kesterite AgCuSe₄SnZn by hybrid DFT (HSE06) => 300 K lattice thermal conductivity (LTC) along a from the Peierls–Boltzmann equation using HSE06 2.46 W/(m·K), BTE-calculated LTC along the b axis at 300 K using HSE06 2.46 W/(m·K), lattice part of the thermal conductivity parallel to c at 300 K (Boltzmann transport theory, HSE06 hybrid DFT) 2.39 W/(m·K), phonon mean-free-path at a normalised accumulated thermal conductivity of 0.5 at 300 K (Peierls–Boltzmann equation, HSE06) 131.3 nm, average isotopically pure lattice thermal conductivity at 300 K (BTE, HSE06) 2.45 W/(m·K), fraction of the scattering of heat-carrying phonons arising from four-phonon (4ph) processes in an HSE06 Boltzmann transport calculation at 300 K 20.3 %
Ag₂CdGeTe₄ (I4̄) by hybrid DFT (HSE06) => 300 K lattice thermal conductivity (LTC) along a from the Peierls–Boltzmann equation using HSE06 1.24 W/(m·K), BTE-calculated LTC along the b axis at 300 K using HSE06 1.24 W/(m·K), lattice part of the thermal conductivity parallel to c at 300 K (Boltzmann transport theory, HSE06 hybrid DFT) 1.30 W/(m·K), phonon mean-free-path at a normalised accumulated thermal conductivity of 0.5 at 300 K (Peierls–Boltzmann equation, HSE06) 80.1 nm, average isotopically pure lattice thermal conductivity at 300 K (BTE, HSE06) 1.27 W/(m·K), fraction of the scattering of heat-carrying phonons arising from four-phonon (4ph) processes in an HSE06 Boltzmann transport calculation at 300 K 24.5 %
Cd₂SeTe₂Zn (Cmc2₁) by hybrid DFT (HSE06) => 300 K lattice thermal conductivity (LTC) along a from the Peierls–Boltzmann equation using HSE06 3.97 W/(m·K), BTE-calculated LTC along the b axis at 300 K using HSE06 4.16 W/(m·K), lattice part of the thermal conductivity parallel to c at 300 K (Boltzmann transport theory, HSE06 hybrid DFT) 4.51 W/(m·K), phonon mean-free-path at a normalised accumulated thermal conductivity of 0.5 at 300 K (Peierls–Boltzmann equation, HSE06) 147.4 nm, average isotopically pure lattice thermal conductivity at 300 K (BTE, HSE06) 4.27 W/(m·K), fraction of the scattering of heat-carrying phonons arising from four-phonon (4ph) processes in an HSE06 Boltzmann transport calculation at 300 K 16.1 %